DFT results

* Li2CuAuO4 in Cmme: DFT-r2SCAN conventional cell volume (Z = 4) 342.1 Å³, volume per atom 10.69 Å³
* HfZrN2F2 in P-4m2: DFT-PBE unit cell volume 69.56 Å³, number of formula units Z 1
* GeH2Cl2 in Cmc2_1: r²SCAN+D4 volume of the unit cell 441.8 Å³, number of formula units Z 4, volume per atom 22.09 Å³
* Gd2CdO4 in Fd-3m: DFT-r2SCAN unit-cell volume 900.5 Å³, number of atoms in the cell 56
* LiYAlSi2 in Imm2: DFT-PBE cell volume V 191.8 Å³, number of formula units Z 2, volume per atom 19.18 Å³
* MgPtPdGa in Pmmm: DFT-PBEsol unit cell volume 59.02 Å³, number of atoms in the cell 4, volume per atom 14.76 Å³
* Nb3Pd4Si4 in Immm: MS-PBEl unit-cell volume 333.2 Å³, number of formula units Z 2, volume per atom 15.15 Å³
* CdGaAlSe4 in I-4: DFT-HSE06 conventional cell volume (Z = 2) 367.6 Å³